We ran HSE06+BSE on NaYRuH₆ (#216) and found that its EX (lowest bright state) is 3.556 eV and its real part of the complex refractive index at 589 nm with excitonic effects is 2.369.
When Cs₂FeCdC₆N₆ (#225) is calculated with HSE06+BSE, the EX (lowest bright state) is 4.883 eV and the real part of the complex refractive index at 589 nm with excitonic effects is 1.774.